an independent-particle absorption spectrum with spin-orbit coupling (r2SCAN, with HSE06's shift) predicts that Lu2TeS2 (Immm) (gap: HSE06, wavelength: 589, thickness: 500) has a calculated SOC-included offset of the absorption edge above E_g of 0.46 eV, a refractive index n at 589 nm (with SOC) of 2.81 and a birefringence Δn at 589 nm including spin-orbit coupling of 0.429.